Simulation summary

orthorhombic BaSrZnAs2 (#36) by r2SCAN with spin–orbit coupling (remark: The undoped crystal's own electrons and holes change the coefficient by 10 μV/K or more up to 10¹⁸ per cm³ at 900 K, and the second set's often at heavier doping and lower temperature too. Those values hang on the gap, and on giving electrons and holes the same relaxation time. r2SCAN usually makes a gap too narrow. HSE06 gives these bands a gap of 1.08 eV) => undoped electrical conductivity over relaxation time at 600 K 0.0013 ×10¹⁸ per Ω m s, undoped electrical conductivity over relaxation time at 900 K 0.037 ×10¹⁸ per Ω m s